Calculated properties

Crystal & Symmetry & Functional & Result \\
\hline
tetragonal Al4PtB & I41/amd, tetragonal & r2SCAN meta-GGA & B quadrupolar coupling constant CQ (absolute value) 0.230 MHz; highest NQR transition frequency for B 0.115 MHz \\
Sc2MgBi & P4/mmm & r2SCAN meta-GGA & Mg quadrupolar coupling constant CQ (absolute value) 8.01 MHz; highest NQR transition frequency for Mg 2.40 MHz; main component Vzz of the EFG tensor at Bi 28.0 ×10²¹ V/m²; (Vxx − Vyy)/Vzz at the Bi site 0.00; Bi quadrupolar coupling constant CQ (absolute value) 286 MHz; highest NQR transition frequency for Bi 47.7 MHz \\